formula; space group; case; theory; remark; result; measured
tetragonal AlInAs2(001) [zincblende (100)] deposited on cubic MgO(100); -; -; r2SCAN+rVV10 with HSE06 band edges; -; "ΔEv (AlInAs2 relative to MgO) 2.67 eV; ΔEc (AlInAs2 relative to MgO) -2.63 eV"; -
monoclinic Ta2O5(100) covered by orthorhombic CrB(010); -; -; r2SCAN+rVV10; -; "d_min (film–substrate) 1.84 Å; potential step due to the interface dipole -1.62 eV"; -
Pt2AgAu9; P4/mmm; -; DFT-r2SCAN; -; "interband ε2 at 3 eV 8.5; interband ε2 at 5 eV 5.3"; -
Pm-3m SrTl(110) on F-43m BP(110); -; -; r2SCAN+rVV10; this method failed a lab check: work of separation; W_sep 1.45 J m⁻²; -
PtNa2Br4; I4/mmm; -; r2SCAN+rVV10; -; "energy above the convex hull 77 meV/atom; cohesive energy Ec 3.13 eV per atom; density ρ 4.83 g/cm^3; energy of formation including the spin-orbit interaction -1.073 eV per atom"; -
V2NbB4(001) surface; Immm; top layer V, then B; DFT-r2SCAN; -; change in distance of the outermost V atoms from the slab midplane on relaxation -0.08 Å; -
LiIO3; P63; -; DFT-r2SCAN; without LO-TO splitting; top zone-centre optical mode 816 cm⁻¹; highest zone-centre phonon 848 cm⁻¹ (single crystal, E1 polar mode, Raman)
Cs2AlInC4O12; P-1; on the lattice of Cs2AlGaC4O12; DFT-HSE06; -; electron effective mass m* 1.00 m₀; -
weinschenkite (YPO4·2H2O); -; -; r2SCAN+rVV10; -; "rate of change of the band gap with pressure 96.1 meV/GPa; calculated band-gap deformation potential dE_g/d ln V -7.44 eV; calculated change in the smallest direct energy gap per unit volumetric strain -7.23 eV; bulk modulus of elasticity 77.4 GPa"; -
Ga5Rh9Y4; R-3m; -; DFT-r2SCAN; -; "partial DOS of Y 4d states at EF per eV and Y atom 0.52; partial DOS of Rh 4d states at EF per eV and Rh atom 0.42; partial DOS of Ga 4s states at EF per eV and Ga atom 0.031; partial DOS of Ga 4p states at EF per eV and Ga atom 0.31"; -
NbTi3C3; Cmcm; -; DFT-HSE06; -; density of states within about 0.4 eV of the Fermi energy 0.289 states/eV per atom; -
AlCuTeSe; Cc; Si on the Al site (SiAl), at the chemical potential limit most favorable to the defect; r2SCAN with HSE06 band edges; -; formation energy for EF in the middle of the band gap 1.16 eV; -
La18.18O63.64Si18.18 glass; -; electrons trapped by the film itself, mean across sites; DFT-r2SCAN; "the same calculation in HSE06 failed its lab check; a learned potential made the glass"; "trap level Et − Ev (0/-) 4.26 eV; trap level Et − Ev (-/2-) 4.36 eV; trap level Et − Ev (0/2-) 4.31 eV"; -
Sn3Pt2; P63/mmc; -; DFT-r2SCAN; -; "one-dimensional r.m.s. amplitude of vibration of platinum atoms at 0 K 0.034 Å; one-dimensional r.m.s. amplitude of vibration of tin atoms at 0 K 0.037 Å"; -
SiAs4Te7; P-3m1; -; rev-vdW-DF2; with spin-orbit coupling; energy above the lowest-energy combination of other phases 41 meV/atom; -
C7H14Ag2N4S2; P-1; -; DFT-r2SCAN; -; non-SOC r2SCAN band gap 3.27 eV; -